Task: estimate the DFT (LDA) result for PtAuAl4 (space group P4/mmm, #123).
Answer: cell volume V 103.8 Å³ and number of formula units Z 1

Task: estimate the r2SCAN+D3(BJ) result for Hf2TiSe6 (space group P-3m1, #164).
Answer: cell volume V (Z = 1) 216.4 Å³